Calculated properties

YZnSbO (space group P4/nmm); r²SCAN shifted to the HSE06 gap; refractive index in the long-wavelength limit 3.26; electronic contribution to the dielectric constant 10.6; index of refraction at 589 nm 3.84; long-wavelength birefringence 0.106; refractive-index anisotropy at 589 nm 0.308; direct absorption onset at α = 1 μm⁻¹ 2.20 eV
CdI2-type HfS2, arsenic substitutional on hafnium (AsHf); the study of a defect in HSE06 (with r²SCAN+rVV10's lattice and size correction); HSE06 defect acceptor level above the VBM 0.38 eV; HSE06-calculated depth ΔE of the deepest defect level from the closer of Ec and Ev 0.38 eV
trigonal Zn2Ag2Ca3Sb4 (space group P-3m1); r²SCAN+rVV10; incompressibility 52 GPa
Ti3Mn3Ge2Si (space group P-62m); r2SCAN meta-GGA; reflectivity at 450 nm 48 %; reflectivity at 550 nm 47 %; reflectivity at 633 nm 56 %; reflectivity at 650 nm 56 %
ferroelectric orthorhombic HfO2, silicon-lanthanum pair (SiHf–LaHf); PBE0 (remark: the host may rearrange around La_Hf–Si_Hf(+1)); E(+/0) - E_VBM 0.97 eV
orthorhombic In4IrBa (space group Pmma); r²SCAN + spin-orbit coupling (remark: The undoped crystal's own electrons and holes change the coefficient by 10 μV/K or more up to 10²⁰ per cm³ at 300 K, up to 10²¹ at 600 K and up to 10²¹ at 900 K, and the second set's often at heavier doping and lower temperature too. Those values hang on the overlap, and on giving electrons and holes the same relaxation time. HSE06 gives these bands no gap); undoped c-axis Seebeck coefficient at 300 K 6 μV K⁻¹; undoped c-axis Seebeck coefficient at 600 K 11 μV K⁻¹; undoped c-axis Seebeck coefficient at 900 K 13 μV K⁻¹
monoclinic PuAc2TlO8 (space group P2/m); r2SCAN meta-GGA; hole effective mass at 3° from the normal to the bc plane 3.9 m_e; m*h,b 6.5 m_e; hole effective mass at 3 degrees from the crystallographic c direction 9.1 m_e
hexagonal Al3ZnTa2 (space group P63/mmc); r2SCAN meta-GGA; imaginary part of the dielectric constant due to interband transitions at 3 eV 18; imaginary part of the dielectric constant due to interband transitions at 5 eV 11
triclinic Cu2V3WP6O24 (space group P1); HSE06 hybrid DFT; largest sphere-integrated V moment magnitude 1.52 μ_B; largest sphere-integrated Cu moment magnitude 0.72 μ_B; largest sphere-integrated W moment magnitude 0.30 μ_B
Al(OH)2Cl·2H2O (space group C2/c), holes; r²SCAN + spin-orbit coupling (remark: The holes are so heavy that they may hop rather than move in bands, which the calculation assumes); largest ratio of power factor to scattering time at 300 K 5.8 ×10¹⁰ W/(m K² s); largest ratio of power factor to scattering time at 600 K 3.9 ×10¹⁰ W/(m K² s); largest ratio of power factor to scattering time at 900 K 3.3 ×10¹⁰ W/(m K² s)
monoclinic TiRhMnSe4 (space group Cm), absolute temperature 300 K; r2SCAN meta-GGA (remark: metallic, and in good metals electrons carry most of the heat; the lattice part leaves out scattering by electrons, so may be too high); a-axis lattice thermal conductivity of a single 100 nm grain 0.94 W m⁻¹ K⁻¹; lattice thermal conductivity κL of an individual 100 nm crystallite along the b axis 1.8 W m⁻¹ K⁻¹; lattice thermal conductivity along the c axis within a single 100 nm grain 1.1 W m⁻¹ K⁻¹
cubic Fe7Ti (space group Im-3m), (110)-oriented surface; r2SCAN meta-GGA; γ_surf 2.42 J/m^2